Computed values

formula	space group	functional	remark	result
Hf2Ni2AlSb	I-42d	r²SCAN + SOC	The undoped crystal's own electrons and holes change the coefficient by 10 μV/K or more up to 10¹⁹ per cm³ at 600 K and up to 10²⁰ at 900 K, and the second set's often at heavier doping and lower temperature too. Those values, of which some even have their sign reversed, hang on the gap, and on giving electrons and holes the same relaxation time. HSE06 gives these bands a gap of 0.59 eV	intrinsic conductivity per unit relaxation time (σ/τ) at room temperature 3.7e-05 ×10¹⁸ per Ω m s; intrinsic conductivity per unit relaxation time (σ/τ) at T = 600 K 0.044 ×10¹⁸ per Ω m s; intrinsic conductivity per unit relaxation time (σ/τ) at T = 900 K 0.59 ×10¹⁸ per Ω m s
SrCuInS3	P21/m	HSE06 + SOC	-	intrinsic conductivity per unit relaxation time (σ/τ) at T = 900 K 0.00024 ×10¹⁸ per Ω m s
NbS2Br2	P-1	r²SCAN + SOC	-	intrinsic conductivity per unit relaxation time (σ/τ) at T = 900 K 0.00031 ×10¹⁸ per Ω m s
GeRuS	Pmn21	r²SCAN + SOC	The undoped crystal's own electrons and holes change the coefficient by 10 μV/K or more up to 10¹⁸ per cm³ at 600 K and up to 10¹⁹ at 900 K, and the second set's often at heavier doping and lower temperature too. Those values, of which some even have their sign reversed, hang on the gap, and on giving electrons and holes the same relaxation time. r2SCAN usually makes a gap too narrow. HSE06 gives these bands a gap of 1.34 eV	intrinsic conductivity per unit relaxation time (σ/τ) at T = 600 K 0.0078 ×10¹⁸ per Ω m s; intrinsic conductivity per unit relaxation time (σ/τ) at T = 900 K 0.15 ×10¹⁸ per Ω m s
anti-Ruddlesden–Popper Ba4As2O	I4/mmm	HSE06 + SOC	-	intrinsic conductivity per unit relaxation time (σ/τ) at T = 600 K 5.1e-05 ×10¹⁸ per Ω m s; intrinsic conductivity per unit relaxation time (σ/τ) at T = 900 K 0.0039 ×10¹⁸ per Ω m s
CuPS3	P42/mnm	r²SCAN + SOC	The undoped crystal's own electrons and holes change the coefficient by 10 μV/K or more up to 10¹⁸ per cm³ at 900 K, and the second set's often at heavier doping and lower temperature too. Those values hang on the gap, and on giving electrons and holes the same relaxation time. r2SCAN usually makes a gap too narrow	intrinsic conductivity per unit relaxation time (σ/τ) at T = 900 K 0.0020 ×10¹⁸ per Ω m s